When AlLiP₂S₆ (space group C2/c) (at 600 K) is calculated with r²SCAN+rVV10, the lattice thermal conductivity along the a axis within a single 100 nm grain is 2.3 W m-1 K-1, the b-axis κph within one 100 nm crystallite is 2.5 W m-1 K-1 and the intragranular κ_lat along the c axis (grain size 100 nm) is 0.56 W m-1 K-1.